Simulation summary

1. RaYBr5 (C2/c): r2SCAN+rVV10 energy above hull (E_hull) 8 meV atom⁻¹, cohesive energy (E_coh) 4.21 eV per atom, mass density 5.51 g/cc, SOC-corrected formation energy -2.283 eV per atom
2. Fe2Al4Si5O18 (Cccm): r2SCAN+U energy above hull (E_hull) 6 meV atom⁻¹, mass density 2.72 g/cc [experiment: density 2.77 g/cm³ (sekaninaite, orthorhombic)]
3. Li5ThP3 (Cmcm): DFT (r2SCAN) energy above hull (E_hull) 50 meV atom⁻¹, cohesive energy (E_coh) 3.65 eV per atom, mass density 4.00 g/cc, SOC-corrected formation energy -0.989 eV per atom
4. C3H10N2TeZn (Pbcm): r2SCAN+rVV10 energy above hull (E_hull) 51 meV atom⁻¹, cohesive energy (E_coh) 3.80 eV per atom, mass density 2.54 g/cc, SOC-corrected formation energy -0.258 eV per atom